crystal	space group	theory	remark	result
InZn2YMg	F222, orthorhombic	DFT-r2SCAN	-	unit-cell volume 1252 Å³; number of formula units Z 12
V4InAlC2	P-6m2	DFT-r2SCAN	-	unit-cell volume 100.4 Å³; number of formula units Z 1
Mg2CaEuLa2	I4/mmm, tetragonal	MACE-MPA-0 (machine-learned potential)	-	unit-cell volume (24 atoms) 833.0 Å³
CS2	Pnma	r2SCAN+D3(BJ)	-	unit-cell volume (Z = 4) 309.0 Å³; volume per atom 25.75 Å³
Co2Fe13	C2/m, monoclinic	DFT-r2SCAN	-	unit-cell volume 347.4 Å³; number of formula units Z 2
Ti2Si	P4/nmm	DFT-PBEsol	-	unit-cell volume 91.67 Å³; number of formula units Z 2
FeRuBa2O6	Fm-3m, cubic	DFT-r2SCAN	doubtful	unit-cell volume 521.6 Å³; number of atoms in the cell 40
Sn3Ge3N8	P-6, hexagonal	DFT-r2SCAN	-	unit-cell volume 200.1 Å³; number of formula units Z 1
Zr2AsN2	P-3m1, trigonal	DFT-r2SCAN	-	unit-cell volume 78.00 Å³; number of atoms in the cell 5; volume per atom 15.60 Å³
BiYLaTe	Cm, monoclinic	SOGGA	-	unit-cell volume 249.1 Å³; number of atoms in the cell 8
MnFeCo3Ni2Pd	C2/m	PET-OMat-S (machine-learned potential)	-	unit-cell volume 377.4 Å³; number of formula units Z 4
Al2LaGe2	R-3m, rhombohedral	DFT-PBE	-	unit-cell volume (hexagonal axes, Z = 6) 713.4 Å³; volume per atom 23.78 Å³